Simulation summary

lutetium hafnate (Cmmm) by DFT-HSE06 → unit cell volume 276.8 Å³, number of atoms in the cell 22
BaCdAu2(CN)6 (Imm2) by DFT-r2SCAN → cell volume V 771.2 Å³, number of atoms in the cell 32
Ba2ZnO3 (C2/c) by r2SCAN+rVV10 → unit cell volume 822.7 Å³, number of formula units Z 8
NaCl-type lanthanum monoxide by DFT-r2SCAN → unit cell volume 136.5 Å³, number of atoms in the cell 8, volume per atom 17.06 Å³